With r²SCAN, we obtain for orthorhombic ruthenium diboride a net moment per formula unit of 0.00 μB.
Calculations on Y2Zr3Ge4 [P21/c, #14] with r2SCAN+rVV10 yield a net moment per formula unit of 0.00 μB.
With GGA-PBEsol, we obtain for CoPt [Amm2] (remark: another spin order may be lower) a net moment per formula unit of 2.24 μB.
With r2SCAN+U, we obtain for LaCuO3 [Pm-3m, #221] a net moment per formula unit of 0.00 μB.
Calculations on Hf3WC4 [P63/mmc, #194] with r²SCAN yield a net moment per formula unit of 0.00 μB.
With HSE, we obtain for Y2CrN [R-3m] (remark: another spin order may be lower) a net moment per formula unit of 3.24 μB.
Calculations on Ag2MnPbTe4 [I-42m] with DFT-LDA (remark: another spin order may be lower) yield a net moment per formula unit of 3.81 μB.
With r2SCAN+rVV10, we obtain for Li3B4 [R-3m, #166] a net moment per formula unit of 0.00 μB.